According to GFN1-xTB (tight binding), monoclinic Ga₂Al₂NAs₃ (Cm) has a unit cell volume (Z = 4) of 624.4 Å³ and a volume per atom of 19.51 Å³.